We ran r2SCAN with the coupling to phonons on Sc4GaS2 (space group Cmcm) and found that its linear specific heat coefficient γ_el (r2SCAN, incl. any SOC correction) is 15.63 mJ/(mol K²).
When AcMg (space group Pm-3m) is calculated with Eliashberg theory (on r2SCAN's linear response, with PBEsol's spin-orbit correction), the linear specific heat coefficient γ_el (r2SCAN, incl. any SOC correction) is 9.56 mJ/(mol K²), the r2SCAN superconducting critical temperature from the anisotropic Eliashberg equations with any spin–orbit coupling (SOC) correction applied is 2.1 K, the r2SCAN e-ph coupling parameter λ (incl. SOC correction, if any) is 0.66, the superconducting critical temperature T_c (isotropic Migdal–Eliashberg, r2SCAN, with any spin–orbit coupling correction) is 1.9 K, the intrinsic London penetration depth from r²SCAN, with any correction for spin-orbit coupling is 75 nm and the ξ_clean (r²SCAN, incl. spin-orbit coupling correction, if any) is 150 nm.
We ran Eliashberg theory (on r2SCAN's linear response, with PBEsol's spin-orbit correction) on Ti4TaN5 (space group R3m) and found that its linear specific heat coefficient γ_el (r2SCAN, incl. any SOC correction) is 12.84 mJ/(mol K²), its r2SCAN superconducting critical temperature from the anisotropic Eliashberg equations with any spin–orbit coupling (SOC) correction applied is 4.8 K, its λ_ep is 0.57, its isotropic Eliashberg T_c is 4.8 K, its relative width of the superconducting gap distribution on the Fermi surface in r2SCAN, with any spin-orbit coupling correction is 36 % and its intrinsic London penetration depth from r²SCAN, with any correction for spin-orbit coupling is 61 nm.
We ran r2SCAN with the coupling to phonons on TiNb2Se (space group P4/nmm) (spin-orbit: if heavy) and found that its linear specific heat coefficient γ_el (r2SCAN, incl. any SOC correction) is 11.46 mJ/(mol K²).
We ran Eliashberg theory (on r2SCAN's linear response, with PBEsol's spin-orbit correction) on Ti2WPd (space group P4/mmm) and found that its linear specific heat coefficient γ_el (r2SCAN, incl. any SOC correction) is 8.43 mJ/(mol K²), its r2SCAN superconducting critical temperature from the anisotropic Eliashberg equations with any spin–orbit coupling (SOC) correction applied is 0.5 K, its λ_ep is 0.39, its superconducting critical temperature T_c (isotropic Migdal–Eliashberg, r2SCAN, with any spin–orbit coupling correction) is 0.3 K, its intrinsic London penetration depth from r²SCAN, with any correction for spin-orbit coupling is 54 nm and its ξ_clean (r²SCAN, incl. spin-orbit coupling correction, if any) is 1445 nm.
When Nb9Mo7 (space group Pm-3m) is calculated with r2SCAN with the coupling to phonons, the linear specific heat coefficient γ_el (r2SCAN, incl. any SOC correction) is 28.39 mJ/(mol K²).
When Sr2CaRh (space group Cmcm) is calculated with r2SCAN with the coupling to phonons, the linear specific heat coefficient γ_el (r2SCAN, incl. any SOC correction) is 7.03 mJ/(mol K²).
When LaMgAg (space group P-62m) (spin-orbit: if heavy) is calculated with r2SCAN with the coupling to phonons, the linear specific heat coefficient γ_el (r2SCAN, incl. any SOC correction) is 12.48 mJ/(mol K²).
We ran r2SCAN with the coupling to phonons on zirconium digermanide (space group Cmcm) and found that its linear specific heat coefficient γ_el (r2SCAN, incl. any SOC correction) is 2.31 mJ/(mol K²).
When ZrNbC2 (space group C2/m) (spin-orbit: if heavy) is calculated with r2SCAN with the coupling to phonons, the linear specific heat coefficient γ_el (r2SCAN, incl. any SOC correction) is 4.20 mJ/(mol K²).
When Ca4RhIn (space group P-1) (spin-orbit: if heavy) is calculated with r2SCAN with the coupling to phonons, the linear specific heat coefficient γ_el (r2SCAN, incl. any SOC correction) is 6.77 mJ/(mol K²).
When Ti3AlN (space group Cmcm) is calculated with r2SCAN with the coupling to phonons, the linear specific heat coefficient γ_el (r2SCAN, incl. any SOC correction) is 8.52 mJ/(mol K²).
When Mg6Zr2Zn (space group I4/mmm) (spin-orbit: if heavy) is calculated with r2SCAN with the coupling to phonons, the linear specific heat coefficient γ_el (r2SCAN, incl. any SOC correction) is 19.62 mJ/(mol K²).
We ran Eliashberg theory (on r2SCAN's linear response, with PBEsol's spin-orbit correction) on TaRu2 (space group Pnma) and found that its linear specific heat coefficient γ_el (r2SCAN, incl. any SOC correction) is 6.46 mJ/(mol K²), its r2SCAN superconducting critical temperature from the anisotropic Eliashberg equations with any spin–orbit coupling (SOC) correction applied is 0.7 K, its λ_ep is 0.44, its isotropic Eliashberg T_c is 0.6 K, its intrinsic London penetration depth from r²SCAN, with any correction for spin-orbit coupling is 68 nm and its ξ_clean (r²SCAN, incl. spin-orbit coupling correction, if any) is 516 nm.
When NbTcN (space group P4/nmm) (spin-orbit: if heavy) is calculated with r2SCAN with the coupling to phonons, the linear specific heat coefficient γ_el (r2SCAN, incl. any SOC correction) is 5.54 mJ/(mol K²).